r²SCAN+rVV10 predicts that SrPt2SnBi [No. 11] has a states at Fermi level with spin-orbit coupling of 0.44 per eV per atom.

r²SCAN+rVV10 gives Ca2ZnSb2 [Ibam] (at 300 K) a lattice thermal conductivity (a) of 2.0 W/(m K), a lattice thermal conductivity (b) of 1.9 W/(m K) and a lattice thermal conductivity (c) of 2.3 W/(m K).

rVV10 gives an atomically thin sheet of SiP (two monolayers in the same orientation, phosphorus above phosphorus) an electron affinity of 4.57 eV.

r²SCAN+rVV10 predicts that the (101) face of Be5Sb2Te4 [No. 119] (remark: may be polar) has a surface energy of 0.65 J/m².

rVV10 gives Be [No. 194] an elastic constant C33 of 398 GPa, an elastic constant C44 of 167 GPa and an elastic constant C66 of 146 GPa. Measurements on it find a C33 of 336.4 GPa (hcp, single crystal, 298 K), a C44 of 162.5 GPa (hcp, single crystal) and a C66 of 132.8 GPa.

r²SCAN predicts that NiAu5In4 [No. 12] has a wavelength (dip in reflectance) of 500 nm and a reflectance (dip in reflectance) of 61 %.

r²SCAN predicts that Tb4MgIr [No. 216] has an absorption of a small sphere in water (400 to 700 nm) of 16 μm²/μm³ and an absorption of a small sphere in water (700 to 1350 nm) of 5.9 μm²/μm³.

HSE06 + SOC predicts that n-type conduction in AgGeSiP3 [No. 8] has a highest power factor over relaxation time (with a coefficient of at least 100 microvolt per K, 300 K) of 12 ×10¹⁰ W/(m K² s) and a highest power factor over relaxation time (with a coefficient of at least 100 microvolt per K, 600 K) of 49 ×10¹⁰ W/(m K² s).

HSE06 + SOC gives hexagonal ZnIn2S4 [P-3m1] a undoped Seebeck coefficient with scattering by density of states (600 K) of -813 μV/K and a undoped Seebeck coefficient with scattering by density of states (900 K) of -548 μV/K.

r²SCAN predicts that C15 LaRh2 has a nearest neighbours (Rh–Rh) of 2.71 Å and a nearest neighbours (La–Rh) of 3.17 Å.

HSE06 + SOC gives n-type conduction in BaAgAlF6 [No. 149] a Seebeck coefficient at 300 K (doping 1e+18 per cm³) of -430 μV/K, a Seebeck coefficient at 300 K (doping 1e+19 per cm³) of -237 μV/K and a Seebeck coefficient at 300 K (doping 1e+20 per cm³) of -82 μV/K.

r²SCAN+rVV10 gives Ba5RhBi2 [No. 55] a volume of 39.6 Å³ per atom.

HSE06 gives KBi2CuS4 [No. 36] a calculated band gap of 1.50 eV.

r²SCAN predicts that Mg4IrPd2 [No. 166] has a resistivity times mean free path along worst axis of 17.2 ×10⁻¹⁶ Ω m².

r²SCAN predicts that the (110) face of antiperovskite Ni3CdC [No. 221] (spin polarisation off) has a surface energy of 1.96 J/m².

r²SCAN gives CoSi4 [No. 139] an elastic constant (C11) of 267 GPa, an elastic constant (C12) of 84.6 GPa, an elastic constant (C13) of 79.0 GPa, an elastic constant (C33) of 390 GPa, an elastic constant (C44) of 105 GPa and an elastic constant (C66) of 73.1 GPa.